First-principles data

monoclinic ScCuTe₂ (No. 12) by r2SCAN+rVV10 → Cv (T = 50 K) 41.2 J/(mol K), Cv (T = 100 K) 74.0 J/(mol K), Cv (T = 200 K) 92.0 J/(mol K), Cv (T = 298 K) 96.0 J/(mol K), Cv (T = 600 K) 98.8 J/(mol K), Cv (T = 1000 K) 99.6 J/(mol K)
CrI3 (C2/m) by r2SCAN+U+rVV10 → Cv (T = 50 K) 49.2 J/(mol K), Cv (T = 100 K) 76.8 J/(mol K), Cv (T = 200 K) 92.4 J/(mol K), Cv (T = 298 K) 96.4 J/(mol K), Cv (T = 600 K) 98.8 J/(mol K), Cv (T = 1000 K) 99.6 J/(mol K)
tetragonal Mg₂BaGe₂ (No. 139) by r2SCAN meta-GGA → Cv (T = 50 K) 41.0 J/(mol K), Cv (T = 100 K) 83.0 J/(mol K), Cv (T = 200 K) 111.0 J/(mol K), Cv (T = 298 K) 118.0 J/(mol K), Cv (T = 600 K) 123.0 J/(mol K), Cv (T = 1000 K) 124.0 J/(mol K)
orthorhombic GaLa₂SbO₇ (No. 74) by r2SCAN meta-GGA → Cv (T = 50 K) 34 J/(mol K), Cv (T = 100 K) 92 J/(mol K), Cv (T = 200 K) 176 J/(mol K), Cv (T = 298 K) 218 J/(mol K), Cv (T = 600 K) 257 J/(mol K), Cv (T = 1000 K) 268 J/(mol K)
orthorhombic GaEu₃O₆ (No. 36) by r2SCAN meta-GGA → Cv (T = 50 K) 37 J/(mol K), Cv (T = 100 K) 94 J/(mol K), Cv (T = 200 K) 169 J/(mol K), Cv (T = 298 K) 204 J/(mol K), Cv (T = 600 K) 236 J/(mol K), Cv (T = 1000 K) 244 J/(mol K)
cubic MgSc₂S₄ (magnesium scandium sulfide) (No. 227) by r2SCAN meta-GGA → Cv (T = 50 K) 25.2 J/(mol K), Cv (T = 100 K) 79.1 J/(mol K), Cv (T = 200 K) 137.2 J/(mol K), Cv (T = 298 K) 155.4 J/(mol K), Cv (T = 600 K) 169.4 J/(mol K), Cv (T = 1000 K) 172.9 J/(mol K)
trigonal In₂S (diindium sulfide) (No. 157) by r2SCAN+rVV10 → Cv (T = 50 K) 41.7 J/(mol K), Cv (T = 100 K) 61.5 J/(mol K), Cv (T = 200 K) 70.8 J/(mol K), Cv (T = 298 K) 72.9 J/(mol K), Cv (T = 600 K) 74.4 J/(mol K), Cv (T = 1000 K) 74.7 J/(mol K)
monoclinic C₁₄H₁₄MnN₂O₅S₂ (No. 15) by r2SCAN+rVV10 → Cv (T = 50 K) 87 J/(mol K), Cv (T = 100 K) 175 J/(mol K), Cv (T = 200 K) 293 J/(mol K), Cv (T = 298 K) 391 J/(mol K), Cv (T = 600 K) 616 J/(mol K), Cv (T = 1000 K) 760 J/(mol K)
dimer-phase caesium antimony iodide (Cs3Sb2I9) by r2SCAN+rVV10 → Cv (T = 50 K) 262 J/(mol K), Cv (T = 100 K) 319 J/(mol K), Cv (T = 200 K) 340 J/(mol K), Cv (T = 298 K) 346 J/(mol K), Cv (T = 600 K) 349 J/(mol K), Cv (T = 1000 K) 349 J/(mol K)
tetragonal MnLa₂BaSe₅ (No. 140) by r2SCAN+rVV10 → Cv (T = 50 K) 108.0 J/(mol K), Cv (T = 100 K) 173.7 J/(mol K), Cv (T = 200 K) 207.9 J/(mol K), Cv (T = 298 K) 216.9 J/(mol K), Cv (T = 600 K) 222.3 J/(mol K), Cv (T = 1000 K) 224.1 J/(mol K)
triclinic VPdSrO₅ (No. 2) by r2SCAN meta-GGA → Cv (T = 50 K) 28.0 J/(mol K), Cv (T = 100 K) 72.8 J/(mol K), Cv (T = 200 K) 125.6 J/(mol K), Cv (T = 298 K) 152.8 J/(mol K), Cv (T = 600 K) 184.0 J/(mol K), Cv (T = 1000 K) 193.6 J/(mol K)
orthorhombic NaP (sodium monophosphide) (No. 19) by r2SCAN meta-GGA → Cv (T = 50 K) 12.4 J/(mol K), Cv (T = 100 K) 28.4 J/(mol K), Cv (T = 200 K) 41.4 J/(mol K), Cv (T = 298 K) 45.6 J/(mol K), Cv (T = 600 K) 48.8 J/(mol K), Cv (T = 1000 K) 49.4 J/(mol K)
C6H6N9Na3O3 (P-62c) by r2SCAN+rVV10 → Cv (T = 50 K) 68 J/(mol K), Cv (T = 100 K) 170 J/(mol K), Cv (T = 200 K) 292 J/(mol K), Cv (T = 298 K) 364 J/(mol K), Cv (T = 600 K) 494 J/(mol K), Cv (T = 1000 K) 570 J/(mol K)
hexagonal Nd(ClO₄)₃ (neodymium triperchlorate) (No. 176) by r2SCAN meta-GGA → Cv (T = 50 K) 69 J/(mol K), Cv (T = 100 K) 134 J/(mol K), Cv (T = 200 K) 203 J/(mol K), Cv (T = 298 K) 254 J/(mol K), Cv (T = 600 K) 339 J/(mol K), Cv (T = 1000 K) 374 J/(mol K)
hexagonal CsMnI₃ (cesium manganese triiodide) (No. 194) by r2SCAN+U+rVV10 → Cv (T = 50 K) 85.5 J/(mol K), Cv (T = 100 K) 111.0 J/(mol K), Cv (T = 200 K) 121.0 J/(mol K), Cv (T = 298 K) 123.0 J/(mol K), Cv (T = 600 K) 124.5 J/(mol K), Cv (T = 1000 K) 124.5 J/(mol K)
AlSe (P63/mmc) by r2SCAN+rVV10 → Cv (T = 50 K) 13.4 J/(mol K), Cv (T = 100 K) 25.8 J/(mol K), Cv (T = 200 K) 39.6 J/(mol K), Cv (T = 298 K) 44.6 J/(mol K), Cv (T = 600 K) 48.4 J/(mol K), Cv (T = 1000 K) 49.4 J/(mol K)
monoclinic In₂Ag₅Cl₁₂ (No. 12) by r2SCAN+rVV10 → Cv (T = 50 K) 200 J/(mol K), Cv (T = 100 K) 338 J/(mol K), Cv (T = 200 K) 429 J/(mol K), Cv (T = 298 K) 452 J/(mol K), Cv (T = 600 K) 467 J/(mol K), Cv (T = 1000 K) 471 J/(mol K)
CaZr(AsO4)2 (I-4m2) by r2SCAN meta-GGA → Cv (T = 50 K) 26 J/(mol K), Cv (T = 100 K) 88 J/(mol K), Cv (T = 200 K) 172 J/(mol K), Cv (T = 298 K) 217 J/(mol K), Cv (T = 600 K) 270 J/(mol K), Cv (T = 1000 K) 288 J/(mol K)
6R-CaSi2 (R-3m) by r2SCAN meta-GGA → Cv (T = 50 K) 10.5 J/(mol K), Cv (T = 100 K) 33.3 J/(mol K), Cv (T = 200 K) 57.0 J/(mol K), Cv (T = 298 K) 65.7 J/(mol K), Cv (T = 600 K) 72.3 J/(mol K), Cv (T = 1000 K) 73.8 J/(mol K)
CaBiO3 (R3) by r2SCAN meta-GGA → Cv (T = 50 K) 19.5 J/(mol K), Cv (T = 100 K) 48.0 J/(mol K), Cv (T = 200 K) 86.0 J/(mol K), Cv (T = 298 K) 103.5 J/(mol K), Cv (T = 600 K) 118.5 J/(mol K), Cv (T = 1000 K) 122.5 J/(mol K)
Zn2AuGaTe4 (I-42m) by r2SCAN+rVV10 → Cv (T = 50 K) 90.4 J/(mol K), Cv (T = 100 K) 151.2 J/(mol K), Cv (T = 200 K) 184.8 J/(mol K), Cv (T = 298 K) 192.8 J/(mol K), Cv (T = 600 K) 197.6 J/(mol K), Cv (T = 1000 K) 199.2 J/(mol K)
pyrochlore cadmium osmate (Cd2Os2O7) by r2SCAN meta-GGA → Cv (T = 50 K) 46 J/(mol K), Cv (T = 100 K) 103 J/(mol K), Cv (T = 200 K) 177 J/(mol K), Cv (T = 298 K) 216 J/(mol K), Cv (T = 600 K) 255 J/(mol K), Cv (T = 1000 K) 267 J/(mol K)
triclinic RhSrF₆ (No. 2) by r2SCAN meta-GGA → Cv (T = 50 K) 39.2 J/(mol K), Cv (T = 100 K) 87.2 J/(mol K), Cv (T = 200 K) 140.8 J/(mol K), Cv (T = 298 K) 165.6 J/(mol K), Cv (T = 600 K) 189.6 J/(mol K), Cv (T = 1000 K) 196.0 J/(mol K)
cubic ordered Ga₀.₈₇₅Al₀.₁₂₅As (No. 216) by r2SCAN meta-GGA → Cv (T = 50 K) 12.8 J/(mol K), Cv (T = 100 K) 28.4 J/(mol K), Cv (T = 200 K) 42.0 J/(mol K), Cv (T = 298 K) 46.0 J/(mol K), Cv (T = 600 K) 48.8 J/(mol K), Cv (T = 1000 K) 49.6 J/(mol K)